With r²SCAN+rVV10, we obtain for C5H4NI in Fdd2, #43 an energy above hull (E_hull) of 351 meV per atom, a cohesion energy of 4.84 eV/atom, a crystallographic density Dx of 2.43 g/cm³ and an E_form (SOC) of 0.080 eV/atom.